Computed values

Negative charge carriers (e⁻) in YScAs₂O₈ (I4̄m2, tetragonal) was studied in HSE06+SOC, where its Seebeck coefficient S at T = 900 K and doping concentration 1e+18 cm⁻³ equals -605 uV/K, its Seebeck coefficient S at T = 900 K and doping concentration 1e+19 cm⁻³ equals -409 uV/K, its Seebeck coefficient S at T = 900 K and doping concentration 1e+20 cm⁻³ equals -232 uV/K and its Seebeck coefficient S at T = 900 K and doping concentration 1e+21 cm⁻³ equals -113 uV/K. Negative charge carriers (e⁻) in Ir₃ScB₄ (P6₃/m, hexagonal) was studied in r2SCAN+SOC (remark: The undoped crystal's own electrons and holes change the coefficient by 10 μV/K or more up to 10²¹ per cm³ at 300 K, up to 10²¹ at 600 K and up to 10²¹ at 900 K, and the second set's often at heavier doping and lower temperature too. Those values, of which some even have their sign reversed, hang on the overlap, and on giving electrons and holes the same relaxation time. r2SCAN can close a real gap. HSE06 gives these bands no gap), where its Seebeck coefficient S at T = 900 K and doping concentration 1e+18 cm⁻³ equals 13 uV/K, its Seebeck coefficient S at T = 900 K and doping concentration 1e+19 cm⁻³ equals 13 uV/K, its Seebeck coefficient S at T = 900 K and doping concentration 1e+20 cm⁻³ equals 11 uV/K and its Seebeck coefficient S at T = 900 K and doping concentration 1e+21 cm⁻³ equals -15 uV/K. Within HSE06+SOC, negative charge carriers (e⁻) in BaAs₂F₁₂ (P1, triclinic) is found to have a Seebeck coefficient S at T = 900 K and doping concentration 1e+18 cm⁻³ of -619 uV/K, a Seebeck coefficient S at T = 900 K and doping concentration 1e+19 cm⁻³ of -421 uV/K, a Seebeck coefficient S at T = 900 K and doping concentration 1e+20 cm⁻³ of -228 uV/K and a Seebeck coefficient S at T = 900 K and doping concentration 1e+21 cm⁻³ of -69 uV/K. Electrons in AgInTe2 (Pna21) was studied in r2SCAN+SOC (remark: The undoped crystal's own electrons and holes change the coefficient by 10 μV/K or more up to 10¹⁸ per cm³ at 900 K, and the second set's often at heavier doping and lower temperature too. Those values hang on the gap, and on giving electrons and holes the same relaxation time. r2SCAN usually makes a gap too narrow. HSE06 gives these bands a gap of 0.85 eV), where its Seebeck coefficient S at T = 900 K and doping concentration 1e+18 cm⁻³ equals -257 uV/K, its Seebeck coefficient S at T = 900 K and doping concentration 1e+19 cm⁻³ equals -154 uV/K and its Seebeck coefficient S at T = 900 K and doping concentration 1e+20 cm⁻³ equals -78 uV/K. Within r2SCAN+SOC, negative charge carriers (e⁻) in Li₂BaMgP₂O₈ (P3̄, trigonal) is found to have a Seebeck coefficient S at T = 900 K and doping concentration 1e+18 cm⁻³ of -661 uV/K, a Seebeck coefficient S at T = 900 K and doping concentration 1e+19 cm⁻³ of -465 uV/K, a Seebeck coefficient S at T = 900 K and doping concentration 1e+20 cm⁻³ of -286 uV/K and a Seebeck coefficient S at T = 900 K and doping concentration 1e+21 cm⁻³ of -148 uV/K. Within r2SCAN+SOC, mobile holes (h⁺) in Sn₂MgLa (I4̄2m, tetragonal) (remark: The undoped crystal's own electrons and holes change the coefficient by 10 μV/K or more up to 10²¹ per cm³ at 300 K, up to 10²¹ at 600 K and up to 10²¹ at 900 K, and the second set's often at heavier doping and lower temperature too. Those values hang on the overlap, and on giving electrons and holes the same relaxation time. r2SCAN can close a real gap. HSE06 gives these bands no gap) is found to have a Seebeck coefficient S at T = 900 K and doping concentration 1e+18 cm⁻³ of 17 uV/K, a Seebeck coefficient S at T = 900 K and doping concentration 1e+19 cm⁻³ of 17 uV/K, a Seebeck coefficient S at T = 900 K and doping concentration 1e+20 cm⁻³ of 18 uV/K and a Seebeck coefficient S at T = 900 K and doping concentration 1e+21 cm⁻³ of 29 uV/K. Holes in Sr2ZnSbN (P21/m) was studied in HSE06+SOC, where its Seebeck coefficient S at T = 900 K and doping concentration 1e+18 cm⁻³ equals 535 uV/K, its Seebeck coefficient S at T = 900 K and doping concentration 1e+19 cm⁻³ equals 362 uV/K and its Seebeck coefficient S at T = 900 K and doping concentration 1e+20 cm⁻³ equals 182 uV/K. Mobile holes (h⁺) in Na₂SiO₂(OH)₂·4H₂O (P1̄, triclinic) was studied in r2SCAN+SOC (remark: The holes are so heavy that they may hop rather than move in bands, which the calculation assumes), where its Seebeck coefficient S at T = 900 K and doping concentration 1e+18 cm⁻³ equals 862 uV/K, its Seebeck coefficient S at T = 900 K and doping concentration 1e+19 cm⁻³ equals 664 uV/K, its Seebeck coefficient S at T = 900 K and doping concentration 1e+20 cm⁻³ equals 465 uV/K and its Seebeck coefficient S at T = 900 K and doping concentration 1e+21 cm⁻³ equals 268 uV/K. Electrons in PrNbO4 (C2/c) was studied in r2SCAN+SOC, where its Seebeck coefficient S at T = 900 K and doping concentration 1e+18 cm⁻³ equals -785 uV/K, its Seebeck coefficient S at T = 900 K and doping concentration 1e+19 cm⁻³ equals -587 uV/K, its Seebeck coefficient S at T = 900 K and doping concentration 1e+20 cm⁻³ equals -390 uV/K and its Seebeck coefficient S at T = 900 K and doping concentration 1e+21 cm⁻³ equals -200 uV/K. Mobile holes (h⁺) in ScCuTe₂ (R3m, rhombohedral) was studied in HSE06+SOC, where its Seebeck coefficient S at T = 900 K and doping concentration 1e+18 cm⁻³ equals 71 uV/K, its Seebeck coefficient S at T = 900 K and doping concentration 1e+19 cm⁻³ equals 188 uV/K and its Seebeck coefficient S at T = 900 K and doping concentration 1e+20 cm⁻³ equals 156 uV/K. Mobile holes (h⁺) in AlGaSrSe₄ (P4/nbm, tetragonal) was studied in r2SCAN+SOC, where its Seebeck coefficient S at T = 900 K and doping concentration 1e+18 cm⁻³ equals 737 uV/K, its Seebeck coefficient S at T = 900 K and doping concentration 1e+19 cm⁻³ equals 539 uV/K, its Seebeck coefficient S at T = 900 K and doping concentration 1e+20 cm⁻³ equals 341 uV/K and its Seebeck coefficient S at T = 900 K and doping concentration 1e+21 cm⁻³ equals 148 uV/K. Electrons in Be2(BO3)(OH) (Pbca) was studied in HSE06+SOC, where its Seebeck coefficient S at T = 900 K and doping concentration 1e+18 cm⁻³ equals -561 uV/K, its Seebeck coefficient S at T = 900 K and doping concentration 1e+19 cm⁻³ equals -364 uV/K and its Seebeck coefficient S at T = 900 K and doping concentration 1e+20 cm⁻³ equals -181 uV/K. Within r2SCAN+SOC, electrons in Janus SnSeS (P3m1) (remark: The undoped crystal's own electrons and holes change the coefficient by 10 μV/K or more up to 10¹⁸ per cm³ at 900 K, and the second set's often at heavier doping and lower temperature too. Those values hang on the gap, and on giving electrons and holes the same relaxation time. r2SCAN usually makes a gap too narrow. HSE06 gives these bands a gap of 1.48 eV) is found to have a Seebeck coefficient S at T = 900 K and doping concentration 1e+18 cm⁻³ of -639 uV/K, a Seebeck coefficient S at T = 900 K and doping concentration 1e+19 cm⁻³ of -487 uV/K, a Seebeck coefficient S at T = 900 K and doping concentration 1e+20 cm⁻³ of -291 uV/K and a Seebeck coefficient S at T = 900 K and doping concentration 1e+21 cm⁻³ of -114 uV/K. Within r2SCAN+SOC, negative charge carriers (e⁻) in SrZnC₂O₆ (R3̄, rhombohedral) is found to have a Seebeck coefficient S at T = 900 K and doping concentration 1e+18 cm⁻³ of -640 uV/K, a Seebeck coefficient S at T = 900 K and doping concentration 1e+19 cm⁻³ of -442 uV/K, a Seebeck coefficient S at T = 900 K and doping concentration 1e+20 cm⁻³ of -249 uV/K and a Seebeck coefficient S at T = 900 K and doping concentration 1e+21 cm⁻³ of -89 uV/K. Within r2SCAN+SOC, electrons in CaAuBi (F-43m) (remark: The undoped crystal's own electrons and holes change the coefficient by 10 μV/K or more up to 10²⁰ per cm³ at 300 K, up to 10²⁰ at 600 K and up to 10²¹ at 900 K, and the second set's often at heavier doping and lower temperature too. Those values hang on the overlap, and on giving electrons and holes the same relaxation time. r2SCAN can close a real gap. HSE06 gives these bands no gap) is found to have a Seebeck coefficient S at T = 900 K and doping concentration 1e+18 cm⁻³ of -68 uV/K, a Seebeck coefficient S at T = 900 K and doping concentration 1e+19 cm⁻³ of -68 uV/K, a Seebeck coefficient S at T = 900 K and doping concentration 1e+20 cm⁻³ of -69 uV/K and a Seebeck coefficient S at T = 900 K and doping concentration 1e+21 cm⁻³ of -57 uV/K. Mobile holes (h⁺) in Cs₃As₂Cl₉ (P3̄m1, trigonal) was studied in r2SCAN+SOC, where its Seebeck coefficient S at T = 900 K and doping concentration 1e+18 cm⁻³ equals 653 uV/K, its Seebeck coefficient S at T = 900 K and doping concentration 1e+19 cm⁻³ equals 455 uV/K, its Seebeck coefficient S at T = 900 K and doping concentration 1e+20 cm⁻³ equals 259 uV/K and its Seebeck coefficient S at T = 900 K and doping concentration 1e+21 cm⁻³ equals 76 uV/K. Within HSE06+SOC, negative charge carriers (e⁻) in Ga₅As₂PS₃ (Pmm2, orthorhombic) is found to have a Seebeck coefficient S at T = 900 K and doping concentration 1e+18 cm⁻³ of -519 uV/K, a Seebeck coefficient S at T = 900 K and doping concentration 1e+19 cm⁻³ of -327 uV/K and a Seebeck coefficient S at T = 900 K and doping concentration 1e+20 cm⁻³ of -168 uV/K. Mobile holes (h⁺) in WSrN₃ (P1, triclinic) was studied in r2SCAN+SOC (remark: The undoped crystal's own electrons and holes change the coefficient by 10 μV/K or more up to 10¹⁸ per cm³ at 900 K, and the second set's often at heavier doping and lower temperature too. Those values hang on the gap, and on giving electrons and holes the same relaxation time. r2SCAN usually makes a gap too narrow. HSE06 gives these bands a gap of 1.92 eV), where its Seebeck coefficient S at T = 900 K and doping concentration 1e+18 cm⁻³ equals 595 uV/K, its Seebeck coefficient S at T = 900 K and doping concentration 1e+19 cm⁻³ equals 577 uV/K, its Seebeck coefficient S at T = 900 K and doping concentration 1e+20 cm⁻³ equals 381 uV/K and its Seebeck coefficient S at T = 900 K and doping concentration 1e+21 cm⁻³ equals 182 uV/K. Mobile holes (h⁺) in S (P3₂21, trigonal) was studied in r2SCAN+SOC, where its Seebeck coefficient S at T = 900 K and doping concentration 1e+18 cm⁻³ equals 769 uV/K, its Seebeck coefficient S at T = 900 K and doping concentration 1e+19 cm⁻³ equals 570 uV/K, its Seebeck coefficient S at T = 900 K and doping concentration 1e+20 cm⁻³ equals 373 uV/K and its Seebeck coefficient S at T = 900 K and doping concentration 1e+21 cm⁻³ equals 180 uV/K. Within r2SCAN+SOC, mobile holes (h⁺) in Cu₂GeS₃ (Imm2, orthorhombic) (remark: The undoped crystal's own electrons and holes change the coefficient by 10 μV/K or more up to 10²⁰ per cm³ at 300 K, up to 10²⁰ at 600 K and up to 10²¹ at 900 K, and the second set's often at heavier doping and lower temperature too. Those values, of which some even have their sign reversed, hang on the overlap, and on giving electrons and holes the same relaxation time. r2SCAN can close a real gap. HSE06 gives these bands a gap of 0.65 eV) is found to have a Seebeck coefficient S at T = 900 K and doping concentration 1e+18 cm⁻³ of -50 uV/K, a Seebeck coefficient S at T = 900 K and doping concentration 1e+19 cm⁻³ of -46 uV/K, a Seebeck coefficient S at T = 900 K and doping concentration 1e+20 cm⁻³ of -8 uV/K and a Seebeck coefficient S at T = 900 K and doping concentration 1e+21 cm⁻³ of 99 uV/K. Negative charge carriers (e⁻) in Ba₃Sb₂P (P6̄2m, hexagonal) was studied in r2SCAN+SOC (remark: The undoped crystal's own electrons and holes change the coefficient by 10 μV/K or more up to 10¹⁸ per cm³ at 600 K and up to 10¹⁹ at 900 K, and the second set's often at heavier doping and lower temperature too. Those values hang on the gap, and on giving electrons and holes the same relaxation time. r2SCAN usually makes a gap too narrow. HSE06 gives these bands a gap of 0.62 eV), where its Seebeck coefficient S at T = 900 K and doping concentration 1e+18 cm⁻³ equals -288 uV/K, its Seebeck coefficient S at T = 900 K and doping concentration 1e+19 cm⁻³ equals -332 uV/K, its Seebeck coefficient S at T = 900 K and doping concentration 1e+20 cm⁻³ equals -240 uV/K and its Seebeck coefficient S at T = 900 K and doping concentration 1e+21 cm⁻³ equals -72 uV/K. Within r2SCAN+SOC, negative charge carriers (e⁻) in TbTlS₂ (R3̄m, rhombohedral) is found to have a Seebeck coefficient S at T = 900 K and doping concentration 1e+18 cm⁻³ of -784 uV/K, a Seebeck coefficient S at T = 900 K and doping concentration 1e+19 cm⁻³ of -586 uV/K, a Seebeck coefficient S at T = 900 K and doping concentration 1e+20 cm⁻³ of -389 uV/K and a Seebeck coefficient S at T = 900 K and doping concentration 1e+21 cm⁻³ of -202 uV/K. Mobile holes (h⁺) in ZnCu₂SiSeS₃ (Cm, monoclinic) was studied in HSE06+SOC, where its Seebeck coefficient S at T = 900 K and doping concentration 1e+18 cm⁻³ equals 757 uV/K, its Seebeck coefficient S at T = 900 K and doping concentration 1e+19 cm⁻³ equals 559 uV/K, its Seebeck coefficient S at T = 900 K and doping concentration 1e+20 cm⁻³ equals 365 uV/K and its Seebeck coefficient S at T = 900 K and doping concentration 1e+21 cm⁻³ equals 189 uV/K. Within r2SCAN+SOC, negative charge carriers (e⁻) in CdSiP₂ chalcopyrite is found to have a Seebeck coefficient S at T = 900 K and doping concentration 1e+18 cm⁻³ of -562 uV/K, a Seebeck coefficient S at T = 900 K and doping concentration 1e+19 cm⁻³ of -368 uV/K, a Seebeck coefficient S at T = 900 K and doping concentration 1e+20 cm⁻³ of -206 uV/K and a Seebeck coefficient S at T = 900 K and doping concentration 1e+21 cm⁻³ of -98 uV/K.